Computed values

LDA gives a 2D form of InTaOBr4 (C2, #5) (4L) a VBM depth below vacuum of 6.29 eV.
HSE06 predicts that the MgGeF6(01-12) surface (R-3, #148) (outermost layer F, subsurface 2 F, from the bulk band edges) has a VBM depth below vacuum of 12.37 eV.
r²SCAN+rVV10 predicts that the (100) surface of BaCu2SnSe4 (Ama2) (ending in half a plane of Ba over Se, from the bulk band edges) has a VBM depth below vacuum of 3.74 eV.
HSE06 gives the WMoSe4(010) surface (Cmm2, #35) (outermost layer 2 Se, subsurface WMo, from the bulk band edges) a VBM depth below vacuum of 5.33 eV.